DFT results

Y₂NiIr₃Ga₄ in P4̄m2, no. 115 by DFT-r2SCAN (remark: metallic, and in good metals electrons carry most of the heat) -> Pugh ratio (K/G) 4.23, longitudinal sound velocity 4.33 km s⁻¹, transverse wave speed cT 1.83 km s⁻¹, mean sound velocity vm 2.07 km s⁻¹, Debye temp. 238 K, glass limit of κ_lat 0.66 W m⁻¹ K⁻¹